DFT results

When CuCa (Pm3̄m) (on the lattice of CaZn) is calculated with PET-OMAD-S (machine-learned potential), the polycrystalline longitudinal sound velocity is 3.714 km/s, the polycrystalline transverse sound velocity is 2.144 km/s and the Debye temperature derived from elastic moduli is 247.2 K.